DFT results

In0.375Ga0.625As/In0.8125Ga0.1875P, pseudomorphic on In0.375Ga0.625As(001) by HSE06 + spin-orbit coupling -> electron barrier from the first layer into the second layer 0.321 eV, hole barrier from the first layer into the second layer 0.441 eV, calculated bandgap of the first layer 0.743 eV, calculated bandgap of the second layer 1.51 eV